Crystal & Symmetry & System & Functional & Remark & Result & lab value \\
\hline
hP12-WB2 & P63/mmc & - & r2SCAN & - & elastic stiffness coefficient c$_{33}$ 705.3 GPa; elastic stiffness coefficient c$_{44}$ 240.0 GPa; Poisson's ratio (Voigt–Reuss–Hill average) 0.218; speed of sound (longitudinal, polycrystalline) 7.216 km/s; polycrystalline shear wave velocity 4.332 km/s; elastic-constant Debye temperature T$_D$ 682.6 K & - \\
Zn3TeO6 & R3 & - & r²SCAN shifted to the HSE06 gap & - & RI at 589 nm (polarization ⊥ c) 2.02; c-axis refractive index at 589 nm 2.00 & - \\
InGa$_4$As$_2$P$_3$ & R3m & - & MACE-MPA-0 (machine-learned potential) & without LO-TO splitting & top zone-centre optical mode 353 1/cm & - \\
Ca$_3$Pd$_2$ & R$\bar{3}$ & at T = 600 K & r2SCAN & metallic, and in good metals electrons carry most of the heat; by r2SCAN, their part is 36 W/(m K) at 300 K; the lattice part leaves out scattering by electrons, so may be too high & lattice component of thermal conductivity (κ$_l$) 0.70 W m⁻¹ K⁻¹; κ$_L$ (isotopically pure) 0.70 W m⁻¹ K⁻¹; phonon thermal conductivity κ$_{ph}$ in grains of size 100 nm 0.61 W m⁻¹ K⁻¹; phonon thermal diffusivity D$_{ph}$ 0.44 mm²/s; volumetric heat capacity at constant volume 1.59 MJ/(m³ K); C$_v$-weighted anharmonic phonon linewidth as % of frequency 5.9 & - \\
La$_5$CoRh & P2$_1$/m & - & r2SCAN & - & ρλ along the worst axis 55.6 ×10⁻¹⁶ Ω m²; transport spin polarization 3 % & - \\
NaYZrS$_4$ & P2/m & - & r²SCAN shifted to the HSE06 gap & - & n$_∞$ 2.43; electronic contribution to the dielectric constant 5.90; n(589 nm) 2.67; zero-frequency electronic birefringence Δn(0) 0.298; birefringence at a wavelength of 589 nm 0.436; absorption threshold for vertical transitions at α = 1 μm⁻¹ 3.02 eV & - \\
4H-SiC (0001) contacted by rhodium monoarsenide & - & - & r2SCAN & - & interfacial energy σ 0.97 J/m^2 & - \\
RbBeH3 & P21/c & - & HSE06 & - & calculated VBM–CBM gap 5.4 eV & - \\
SrAc3Fe4O12 & Amm2 & - & r²SCAN+U & - & closest Fe–O contact distance 1.95 Å; closest Ac–O contact distance 2.65 Å; closest Sr–O contact distance 2.65 Å & - \\
YTiSbO$_6$ & P312 & at T = 300 K & r2SCAN & - & third-order force as a percentage of the second-order force for classical thermal displacements 15; percentage contribution of four-phonon processes to the scattering of heat-carrying phonons 3; Wigner coherence term as a percentage of total κ$_L$ 3 & - \\
CsRbPtH2 & R3m & Pt vacancy & HSE06 & - & trap level E$_t$ − E$_v$ (+2/+1) 1.30 eV; trap depth E$_c$ − E$_t$ (+2/+1) 1.93 eV; trap level E$_t$ − E$_v$ (+1/0) 1.39 eV; trap depth E$_c$ − E$_t$ (+1/0) 1.84 eV & - \\
Nb$_2$NiSe$_2$S$_4$ & C2/m & at T = 300 K & r²SCAN+rVV10 & - & median heat-carrier speed in the most thermally conductive direction 2.9 km/s; median relaxation time of heat-carrying phonons along the highest-κ direction 20 ps & - \\
ScPdSb$_2$ & P4/nmm & - & PBEsol+D3(BJ) & - & V/N 20 A^3/atom & - \\
ZrGe$_{16}$Si$_{15}$S$_{48}$ & P1 & - & r²SCAN+rVV10 & - & calculated density 2.84 g cm⁻³; energy above the convex hull of competing phases 45 meV atom⁻¹; energy of cohesion 4.20 eV/atom & - \\
CaLa2NpN4 & Fmm2 & - & r2SCAN & - & μ$_{0M}$ 0.25 T & - \\
Ga8As7P & F-43m & Si on Ga's site, site 16e at 0.13 0.13 0.13, in the growth that favours it most & r²SCAN with HSE06 band edges & - & defect formation energy at mid-gap 0.33 eV & - \\
C2H2KN9 & P21/c & - & r²SCAN+rVV10 & - & pressure derivative of the band gap -88.1 meV/GPa; calculated dE_g/d ln V 1.65 eV; calculated derivative of the smallest direct gap with respect to ln V 1.56 eV; bulk modulus under hydrostatic loading 18.7 GPa & - \\
ilesite (MnSO$_4$·4H$_2$O) & - & - & r²SCAN+U+rVV10 & - & ΔE$_f$ -1.3 eV/atom & formation enthalpy -2257 kJ/mol for MnSO4(H2O)4 (monoclinic, 298 K) \\
Pt$_2$As & P6$_3$/mmc & - & r2SCAN & - & volume-specific absorption cross-section σ$_{abs}$/V of a small sphere in H₂O (400–700 nm) 15 μm²/μm³; volume-specific absorption cross-section σ$_{abs}$/V of a small sphere in H₂O (700–1350 nm) 3.4 μm²/μm³ & - \\
La$_2$Ti$_2$SiO$_9$ & C2/m & interstitial H atom, growth conditions most conducive to defect formation & r²SCAN with HSE06 band edges & further charges may be stable & defect formation energy at mid-gap -0.18 eV & - \\
AgGaGeSe4 & I-4 & - & r²SCAN+rVV10 & - & G 16.9 GPa; Young's modulus E 44.1 GPa; ν 0.30; calculated density 5.29 g cm⁻³; bulk modulus under hydrostatic loading 37.1 GPa; Ranganathan–Ostoja-Starzewski anisotropy index 1.5 & AgGaGeSe4 (tetragonal, I-42d): density 5.389 g/cm³ (calculated from X-ray cell) \\
Ca$_2$SiS$_4$ & Pnma & Cl at the S position, position 8d, fractional coordinates 0.17, 0.54, 0.27, growth limit with the lowest E$_{form}$ for this defect & r²SCAN with HSE06 band edges & - & defect formation energy at mid-gap 1.00 eV & - \\
Zn$_3$Se$_2$Te(010) surface & Cc & 6.1-Å-thick slab & r2SCAN & - & surface ionization energy 5.8 eV & - \\
Zr$_3$PdAl$_3$Si$_2$ & P$\bar{6}$2m & - & r2SCAN & - & real part of the dielectric constant at a wavelength of 633 nm 4.5; imaginary part of the dielectric function at 633 nm 25 & - \\
TiMo$_5$CuAg & Pmm2 & - & PBEsol & doubtful & electron-phonon coupling parameter 1.646; electron mean free path at 300 K 1.014 nm & - \\
Ta$_3$Ru$_2$Rh & P4/mmm & - & r2SCAN & - & average Bader volume of Ta 13.7 Å^3; average Bader volume of Ru 17.6 Å^3; average Bader volume of Rh 18.4 Å^3 & - \\
Ra$_2$MnCl$_6$ & P2$_1$/c & - & HSE06 & - & largest sphere-integrated Mn moment magnitude 4.47 μ_B & - \\
TaNbMoP$_3$(010) surface & Cm & 4.9-Å-thick slab & HSE03+SOC & - & calculated VBM–CBM gap 0.0 eV & - \\
CoIr7 & Fm-3m & - & r2SCAN & - & plasma energy 8.25 eV; square root of the mean-square Fermi velocity 6.81 ×10⁵ m/s; ρ$_{0λ}$ product 5.32 ×10⁻¹⁶ Ω m²; transport spin polarization 1 % & - \\
SrH2PbO2Br2 & Cm & N substituting for O (2-fold site), 1 in 16 & PBEsol+D3 & doubtful & calculated widest gap in the density of states around E$_F$ 2.258 eV & - \\
Tl2CO3 & C2/m & (001) surface, 19.2 Å film & LDA & - & surface ionization energy 5.8 eV & - \\
V2O5 & Pbam & - & r2SCAN & - & static k value 46 & V2O5 (Pmmn): static permittivity 13.8 \\